First-principles data

With AMSET without the carriers' screening of phonons (r2SCAN's bands fitted to HSE06's, with spin-orbit coupling), we obtain for CuCdAuSiTe$_4$ [Pc] an AMSET electron drift mobility at T = 300 K of 1052 cm2/V·s, an n-type PF_max at 300 K calculated with AMSET of 5.8 μW/(cm K²), a S (AMSET, n$_e$ = 10¹⁹ cm⁻³, T = 300 K) of -88 uV/K, a maximum figure of merit zT under electron doping at 300 K using an assumed lattice thermal conductivity of 0.15, a μ$_e$ (AMSET, 300 K, second-best axis) of 1031 cm2/V·s and a polar optical phonon scattering rate of electrons in the pure crystal at 300 K of 13.0 per ps.
As measured, BaSnO3 (Pm-3m) has an electron mobility of 150 cm²/(V s). With AMSET (r2SCAN's bands fitted to HSE06's, with spin-orbit coupling), we obtain for cubic BaSnO3 [Pm-3m] an AMSET electron drift mobility at T = 300 K of 180 cm2/V·s, an n-type PF_max at 300 K calculated with AMSET of 2.9 μW/(cm K²), a S (AMSET, n$_e$ = 10¹⁹ cm⁻³, T = 300 K) of -96 uV/K, a maximum figure of merit zT under electron doping at 300 K using an assumed lattice thermal conductivity of 0.08, a μ$_e$ (AMSET, 300 K, second-best axis) of 180 cm2/V·s and a polar optical phonon scattering rate of electrons in the pure crystal at 300 K of 44.9 per ps.
Calculations on Co$_4$Ge$_3$Sb$_6$Te$_3$ [R$\bar{3}$] (temperature: 300, carriers: electrons, doping: 19) with AMSET, without screening, in r2SCAN with spin-orbit coupling yield an AMSET electron drift mobility at T = 300 K of 89 cm2/V·s, a S (AMSET, n$_e$ = 10¹⁹ cm⁻³, T = 300 K) of -413 uV/K and an n-type PF_max at 300 K calculated with AMSET of 57.4 μW/(cm K²).
With AMSET without the carriers' screening of phonons (r2SCAN's bands fitted to HSE06's, with spin-orbit coupling), we obtain for BeCdGe$_2$P$_4$ [I$\bar{4}$] an AMSET electron drift mobility at T = 300 K of 868 cm2/V·s, an n-type PF_max at 300 K calculated with AMSET of 22.8 μW/(cm K²), a S (AMSET, n$_e$ = 10¹⁹ cm⁻³, T = 300 K) of -223 uV/K, a maximum figure of merit zT under electron doping at 300 K using an assumed lattice thermal conductivity of 0.48, a μ$_e$ (AMSET, 300 K, second-best axis) of 944 cm2/V·s and a polar optical phonon scattering rate of electrons in the pure crystal at 300 K of 5.9 per ps.
Calculations on Co3RhSn3Ge3Te6 [R-3] with AMSET without the carriers' screening of phonons (r2SCAN's bands fitted to HSE06's, with spin-orbit coupling) yield an AMSET electron drift mobility at T = 300 K of 39 cm2/V·s, an n-type PF_max at 300 K calculated with AMSET of 29.8 μW/(cm K²), a S (AMSET, n$_e$ = 10¹⁹ cm⁻³, T = 300 K) of -438 uV/K, a maximum figure of merit zT under electron doping at 300 K using an assumed lattice thermal conductivity of 0.60, a μ$_e$ (AMSET, 300 K, second-best axis) of 39 cm2/V·s and a polar optical phonon scattering rate of electrons in the pure crystal at 300 K of 29.8 per ps.